Calculations on RhMnTeO6 [P-31c] with r2SCAN+U yield a ΔEf of -1.34 eV/atom.
With r2SCAN, we obtain for SnGa2Pd7 [I4/mmm] a ΔEf of -0.53 eV/atom.
Calculations on CuAgZr [P-6m2] with MACE-MPA-0 (machine-learned potential) yield a ΔEf of -0.09 eV/atom.
Calculations on Ag3LiCl6 [Cmmm] with r2SCAN yield a ΔEf of -0.81 eV/atom.
With r2SCAN+rVV10, we obtain for Ti2Te3 [R-3c] a ΔEf of -0.84 eV/atom.
With PBEsol, we obtain for Nb4Al3Mo2 [P-3m1] a ΔEf of -0.10 eV/atom.
Calculations on BiBS3O12 [C2/c] with r2SCAN yield a ΔEf of -1.55 eV/atom.
Calculations on Sr2Ge3Al [P-6m2] with r2SCAN-L yield a ΔEf of -0.49 eV/atom.
With r2SCAN, we obtain for a random alloy of Hf0.938Cr0.062O2 [P21/c] a ΔEf of -3.67 eV/atom.
With TPSS, we obtain for ordered Ga0.4Al0.6As [R3m] (remark: doubtful: it includes the strain energy of another functional's geometry) a ΔEf of -0.43 eV/atom.
With r2SCAN, we obtain for Cu3In2P4O16 [P2_1/c] a ΔEf of -1.95 eV/atom.
With r2SCAN, we obtain for Pt2Hf [Cmcm] a ΔEf of -1.11 eV/atom.